{"compound": "Cd1 Cu1 F4", "space_group": "No. 140", "system": "(101) face, terminated by F over Cd, from the bulk band edges", "method": "HSE06", "E_vac − E_CBM [eV]": 3.38}
{"compound": "ordered In0.75Ga0.25", "space_group": "No. 44", "method": "r²SCAN", "ħω_p [eV]": 9.24, "root-mean-square Fermi velocity [×10⁵ m/s]": 13.6, "product of resistivity and mean free path [×10⁻¹⁶ Ω m²]": 8.07, "minimum plasma energy ħω_p [eV]": 8.70, "maximum plasma energy ħω_p [eV]": 9.98, "product of resistivity and electron mean free path along the most favourable axis [×10⁻¹⁶ Ω m²]": 7.03}
{"compound": "Ni1 O6 Sr1 Te1", "space_group": "No. 149", "system": "conduction electrons", "method": "r²SCAN+U with spin–orbit coupling", "Seebeck coefficient (1e+18 cm⁻³ doping, 600 K) [μV/K]": -778, "Seebeck coefficient (1e+19 cm⁻³ doping, 600 K) [μV/K]": -580, "Seebeck coefficient (1e+20 cm⁻³ doping, 600 K) [μV/K]": -382, "Seebeck coefficient (1e+21 cm⁻³ doping, 600 K) [μV/K]": -191}
{"compound": "In2 Ir1 Li1", "space_group": "No. 225", "method": "r²SCAN", "bare Drude plasma energy [eV]": 7.05, "lowest bulk plasmon energy [eV]": 12.29, "localized surface plasmon resonance quality factor −ε1/ε2 at 633 nm": 0.15, "total solar absorptance of an opaque surface [%]": 35, "daylight transmittance of a 10 nm film [%]": 44, "mean imaginary dielectric constant ε₂ due to interband transitions at wavelengths of 800 to 2500 nm": 15}
{"compound": "Y4TeS3", "space_group": "P63/mmc", "method": "r²SCAN", "real part of the dielectric constant at a wavelength of 633 nm": -10, "optical dielectric constant (imaginary part, 633 nm)": 6.4}
{"compound": "Co3 Ga16 Sm4", "space_group": "No. 123", "method": "r²SCAN", "orbital-resolved DOS at EF for Sm 5d (eV⁻¹ per Sm atom)": 0.18, "orbital-resolved DOS at EF for Co 3d (eV⁻¹ per Co atom)": 0.33, "orbital-resolved DOS at EF for Ga 4s (eV⁻¹ per Ga atom)": 0.019, "orbital-resolved DOS at EF for Ga 4p (eV⁻¹ per Ga atom)": 0.11}
{"compound": "Ru1 Ti2 Zn1", "space_group": "No. 123", "system": "neutral antisite Ti on the Ru sublattice, 32-atom supercell, referenced to the pure elements", "method": "PBEsol", "E_f [eV]": 1.70}
{"compound": "LiAg5F8", "space_group": "C2", "method": "r²SCAN", "hull distance [meV atom⁻¹]": 33, "E_coh per atom [eV/atom]": 3.13, "crystal density [g cm⁻³]": 6.26}
{"compound": "Al1 As1 B5 P5", "space_group": "No. 6", "system": "uniaxially strained by -1% along [010]", "method": "PBEsol", "softest optical mode frequency at q = 0 (negative if unstable) [1/cm]": 59.45}
{"compound": "Co1 Ge1 O6 Te1", "space_group": "No. 163", "method": "r²SCAN+U", "3d-projected electron count per Co site in the occupied bands": 7.1, "Co 3d-band center vs. VBM (occupied states) [eV]": -2.18, "4s-projected electron count per Ge site in the occupied bands": 0.6, "Ge 4s-band center vs. VBM (occupied states) [eV]": -7.97, "4p-projected electron count per Ge site in the occupied bands": 0.9, "Ge 4p-band center vs. VBM (occupied states) [eV]": -4.96}
{"compound": "Ge2 In1 Pd8", "space_group": "No. 12", "method": "r²SCAN", "indium electric field gradient (Vzz) [×10²¹ V/m²]": 6.12, "asymmetry parameter of the electric field gradient at In": 0.51, "absolute value of the nuclear quadrupole coupling constant of indium [MHz]": 114, "highest ν_NQR(In) [MHz]": 18.6, "germanium electric field gradient (Vzz) [×10²¹ V/m²]": 5.98, "asymmetry parameter of the electric field gradient at Ge": 0.25}
{"compound": "Al2V4O9", "space_group": "C2/c", "method": "r²SCAN+U", "first-neighbor distance r(Al–O) [angstrom]": 1.86, "first-neighbor distance r(V–O) [angstrom]": 1.92}
{"compound": "Ag1 Rh2 Zn3", "space_group": "No. 65", "method": "r²SCAN", "mean Bader charge on rhodium atoms [e]": -0.55, "mean Bader charge on silver atoms [e]": -0.16, "mean Bader charge on zinc atoms [e]": 0.42}
{"compound": "CaC2", "space_group": "Pa-3", "method": "HSE06", "calculated electronic band gap [eV]": 4.58}
{"compound": "In1 Pd3 Sn2", "space_group": "No. 187", "method": "r²SCAN", "unit cell dimension a [angstrom]": 5.620, "lattice constant c [angstrom]": 4.498, "crystal density [g cm⁻³]": 9.065, "average nearest-neighbor distance ⟨dNN⟩ [angstrom]": 2.778, "distance from tin to the closest atom in its first coordination shell [angstrom]": 2.771, "longest Sn bond length in the first coordination shell [angstrom]": 2.810}
{"compound": "Cu2SO3", "space_group": "P21/c", "system": "+1.6% biaxial strain in the (010) plane, other dimensions held", "method": "r²SCAN", "conduction-band effective mass [m0]": 2.05}